Calculated properties

With PBE0, we obtain for yttrium on the hafnium site complexed with a hydrogen interstitial defect in o-hafnium dioxide (No. 29) a binding energy (positive if they attract) (Y_Hf(0) + H_i(+1) → Y_Hf–H_i(+1)) of 0.13 eV, a binding energy (positive if they attract) (Y_Hf(-1) + H_i(+1) → Y_Hf–H_i(0)) of 0.27 eV and a binding energy (positive if they attract) (Y_Hf(-1) + H_i(-1) → Y_Hf–H_i(-2)) of 0.23 eV.

With r²SCAN, we obtain for calcium on the aluminum site complexed with lanthanum on the aluminum site in α-aluminium oxide (No. 167) (remark: the host may rearrange around Ca_Al–La_Al(+1)) a binding energy (positive if they attract) (Ca_Al(0) + La_Al(+1) → Ca_Al–La_Al(+1)) of 0.63 eV.